First-principles data

formula, symmetry, system, functional, result
AgC4N3, Ima2, "sheet, 1 layer", r2SCAN+D4, hole mass (harmonic mean over directions) 1.163 m_e
FeIr, R3̄m, -, r2SCAN, magnetic moment 0.0 μB/atom